Computed values

DFT-r2SCAN gives Ba2GaSn3 [Cm] a reflectivity at 450 nm of 47 %, a reflectivity at 550 nm of 45 %, a reflectivity at 633 nm of 43 % and a reflectivity at 650 nm of 44 %. DFT-r2SCAN gives La$_2$RhPt$_3$As$_4$ (lanthanum rhodium platinum arsenide) [P-4m2] a reflectivity at 450 nm of 46 %, a reflectivity at 550 nm of 46 %, a reflectivity at 633 nm of 49 % and a reflectivity at 650 nm of 49 %. DFT-r2SCAN gives SrAu$_4$Al$_8$Si (strontium gold aluminum silicide) [P4mm] a reflectivity at 450 nm of 48 %, a reflectivity at 550 nm of 32 %, a reflectivity at 633 nm of 37 % and a reflectivity at 650 nm of 42 %. DFT-r2SCAN predicts that Y3NiGe3 [C2/m] has a reflectivity at 450 nm of 42 %, a reflectivity at 550 nm of 42 %, a reflectivity at 633 nm of 44 % and a reflectivity at 650 nm of 44 %. DFT-r2SCAN gives the Sr-Ti-Ir-Al compound SrTiIr$_2$Al [I-4m2] a reflectivity at 450 nm of 52 %, a reflectivity at 550 nm of 44 %, a reflectivity at 633 nm of 52 % and a reflectivity at 650 nm of 51 %. DFT-r2SCAN predicts that IrZn2 [Cmcm] has a reflectivity at 450 nm of 47 %, a reflectivity at 550 nm of 53 %, a reflectivity at 633 nm of 56 % and a reflectivity at 650 nm of 56 %. r2SCAN+rVV10 gives Pt$_2$Te$_3$ (platinum telluride) [R-3c] a reflectivity at 450 nm of 51 %, a reflectivity at 550 nm of 54 %, a reflectivity at 633 nm of 50 % and a reflectivity at 650 nm of 51 %. r2SCAN+rVV10 predicts that AuSb2 [Cmcm] has a reflectivity at 450 nm of 83 %, a reflectivity at 550 nm of 86 %, a reflectivity at 633 nm of 86 % and a reflectivity at 650 nm of 86 %. DFT-r2SCAN gives LaHfNbN$_3$ (lanthanum hafnium niobium nitride) [P2$_1$/m] a reflectivity at 450 nm of 37 %, a reflectivity at 550 nm of 34 %, a reflectivity at 633 nm of 36 % and a reflectivity at 650 nm of 37 %. DFT-r2SCAN gives the Mg-Zr-Zn compound Mg$_2$Zr$_2$Zn$_{15}$ [R-3m] a reflectivity at 450 nm of 61 %, a reflectivity at 550 nm of 58 %, a reflectivity at 633 nm of 57 % and a reflectivity at 650 nm of 57 %. DFT-r2SCAN gives Hf$_3$Pd$_2$Si$_3$ (hafnium palladium silicide) [Cmcm] a reflectivity at 450 nm of 49 %, a reflectivity at 550 nm of 49 %, a reflectivity at 633 nm of 53 % and a reflectivity at 650 nm of 53 %. DFT-r2SCAN gives the Mg-Zn-Al compound Mg$_7$Zn$_2$Al$_2$ [C2/m] a reflectivity at 450 nm of 86 %, a reflectivity at 550 nm of 85 %, a reflectivity at 633 nm of 86 % and a reflectivity at 650 nm of 86 %.